DFT (PBE) predicts that Co4Ni3Al7 (P3m1) (remark: another spin order may be lower) has a total magnetic moment of 4.65 μB per formula unit.
DFT (r2SCAN) gives La$_8$CoNi$_2$ (#57) a net magnetic moment of 0.72 μB per formula unit.
r²SCAN+rVV10 gives Ca5Ag2Sb (I4/mcm) a net moment of 0.5 μB/formula unit.
hybrid DFT (HSE06) gives Zn$_5$TeSe$_4$ (#119) a net magnetic moment of 0.00 μB per formula unit.
hybrid DFT (HSE06) gives KCu$_2$ScB$_2$S$_6$ (#176) a magnetic moment of 0.00 μB per formula unit.
hybrid DFT (HSE06) predicts that Sc3AlO6 (Pna21) has a total magnetic moment of 0.00 μB/formula unit.
DFT (r2SCAN) predicts that TiGeO$_4$ (#14) has a net moment of 0.00 μB/formula unit.
r²SCAN+U gives Na$_5$UO$_5$ (#12) a total spin moment per formula unit of 0.00 μB.
r²SCAN+U gives Cu$_2$ZnNiO$_4$ (#91) a total magnetic moment of 0.00 μB/formula unit.
DFT (r2SCAN) gives α-quartz germania a magnetic moment of 0.00 μB per formula unit.
r²SCAN+rVV10 predicts that Sr$_2$AlO$_3$F (#129) has a net magnetic moment of 0.00 μB/formula unit.
hybrid DFT (HSE06) predicts that PO2 (Cc) has a magnetic moment of 0.00 μB per formula unit.